{"formula": "Li₃AuN₄", "sg": "P3̄m1", "xc": "r2SCAN", "volumetric mass density [g cm⁻³]": 5.23, "energy relative to the most stable decomposition products [meV atom⁻¹]": 31, "E_coh [eV/atom]": 3.73, "DOS(EF) [per eV per atom]": 0.24}
{"formula": "CsCoTi₂O₆", "sg": "P3̄1m", "xc": "HSE06", "theoretical direct band gap [eV]": 4.31}
{"formula": "NH4BeF3", "sg": "P21/c", "xc": "r2SCAN+D3", "volumetric mass density [g cm⁻³]": 1.91, "energy relative to the most stable decomposition products [meV atom⁻¹]": -3}
{"formula": "SrPd₂Ga₂", "sg": "I4/mmm", "xc": "r2SCAN, for the best-conducting or the mean polarisation", "remark": "above a zero of ε1 at 3.85 eV that is too damped to count", "lowest plasmon energy for the most conductive or the average polarisation [eV]": 12.35}